HSE06 hybrid DFT gives the copper vanadium selenide CuV4Se8 [F-43m, cubic] a calculated VBM–CBM gap of 0.00 eV.